Calculated properties

formula	symmetry	method	result
NdSrH<sub>5</sub>	I4<sub>1</sub>md	DFT-r2SCAN	volume of the conventional unit cell (Z = 4) 348.6 Å³; volume per atom 12.45 Å³
B6Sb	R-3m	PET-MAD-S 1.6+D3(BJ) (machine-learned potential)	cell volume (hexagonal axes, Z = 6) 425.9 Å³
Al<sub>2</sub>CuNi	Imm2	DFT-PBE	volume of the conventional unit cell (8 atoms) 105.0 Å³; volume per atom 13.13 Å³
Sn<sub>3</sub>Co<sub>2</sub>Zr<sub>3</sub>	P-62m	DFT-PBEsol	volume of the conventional unit cell (8 atoms) 148.2 Å³
ZrTh<sub>3</sub>Na<sub>8</sub>Te<sub>12</sub>	C2	DFT-r2SCAN	cell volume 1573 Å³; number of atoms in the cell 48
AlLaN<sub>2</sub>	I-42d	DFT-r2SCAN	conventional cell volume (Z = 4) 225.6 Å³
V<sub>2</sub>ScB<sub>6</sub>	P6/mmm	LAK	unit cell volume 77.14 Å³; number of formula units Z 1
Pb<sub>5</sub>S<sub>3</sub>Se<sub>2</sub>	I4/mmm	MACE-MPA-0 (machine-learned potential)	cell volume (20 atoms) 569.7 Å³; volume per atom 28.48 Å³
AlCsSe<sub>2</sub>	Fd-3m	MACE-MPA-0 (machine-learned potential)	unit cell volume 1273 Å³; number of atoms in the cell 32
BiK<sub>2</sub>Rb	Fm-3m	r²SCAN+rVV10	cell volume 635.7 Å³; number of formula units Z 4
sodium hexafluorobismuthate	R-3	r²SCAN+rVV10	cell volume V (hexagonal axes, Z = 3) 353.3 Å³
ZnHg<sub>2</sub>STe<sub>2</sub>	I-4m2	PET-OMAD-S+D3(BJ) (machine-learned potential)	unit cell volume (12 atoms) 337.6 Å³
TlCuHfSe3	Cmcm	DFT-r2SCAN	unit cell volume 573.6 Å³; number of formula units Z 4; volume per atom 23.90 Å³
TaSiNi<sub>12</sub>Ga<sub>2</sub>	I4/mmm	MACE-MPA-0 (machine-learned potential)	cell volume (Z = 2) 369.0 Å³
Hf2ZrVN4	Pmmm	SevenNet-l3i5 (machine-learned potential)	unit cell volume 89.56 Å³; number of formula units Z 1
HfMgN<sub>2</sub>	I4<sub>1</sub>/amd	DFT-r2SCAN	unit cell volume (Z = 4) 178.6 Å³
ZnZr<sub>3</sub>	Pmmm	DFT-HSE06	volume of the unit cell 83.02 Å³; number of atoms in the cell 4
W<sub>4</sub>Ta	R-3m	DFT-PBE	cell volume V (hexagonal axes) 246.7 Å³; number of atoms in the cell 15; volume per atom 16.45 Å³
CuLaSrO<sub>4</sub>	Fmm2	DFT-PBEsol	unit-cell volume (28 atoms) 361.2 Å³
GaLaAlCa	F-43m	LAK	unit cell volume (16 atoms) 433.3 Å³; volume per atom 27.08 Å³
InPS<sub>4</sub>	I-4	DFT-PBEsol	unit cell volume (12 atoms) 287.3 Å³
Sn<sub>2</sub>In<sub>4</sub>Hg<sub>2</sub>Mn	P2/m	DFT-r2SCAN	volume of the conventional unit cell 227.7 Å³; number of atoms in the cell 9; volume per atom 25.30 Å³
MgCd<sub>4</sub>STe<sub>4</sub>	Cm	PET-OMAD-S (machine-learned potential)	cell volume (20 atoms) 636.2 Å³; volume per atom 31.81 Å³
Cd3S2Se	P-4m2	Stillinger-Weber (force field)	unit cell volume (12 atoms) 309.1 Å³
GaCo<sub>4</sub>Mn<sub>3</sub>	P4/mmm	DFT-r2SCAN	unit cell volume 91.44 Å³; number of formula units Z 1
Si<sub>23</sub>CSe<sub>48</sub>	C2	rev-vdW-DF2	unit cell volume (144 atoms) 3963 Å³
Os<sub>3</sub>As<sub>2</sub>	P-3m1	PET-OMat-S (machine-learned potential)	unit cell volume 79.32 Å³; number of atoms in the cell 5; volume per atom 15.86 Å³
TiMn<sub>6</sub>O<sub>12</sub>	P-1	r²SCAN+U	cell volume V 191.9 Å³; number of formula units Z 1; volume per atom 10.10 Å³
AuIrBa<sub>3</sub>Ra<sub>3</sub>	R3	DFT-r2SCAN	volume of the conventional unit cell (hexagonal axes, 24 atoms) 1321 Å³; volume per atom 55.06 Å³
Mg3CdSe4	P-4m2	PBEsol+SOC	conventional cell volume 213.0 Å³; number of formula units Z 1; volume per atom 26.63 Å³
Li<sub>2</sub>BaSe<sub>2</sub>	I4/mmm	DFT-PBEsol	volume of the conventional unit cell (10 atoms) 222.4 Å³; volume per atom 22.24 Å³
CuCOBF<sub>4</sub>	R3m	DFT-r2SCAN	unit cell volume (hexagonal axes) 408.2 Å³; number of formula units Z 3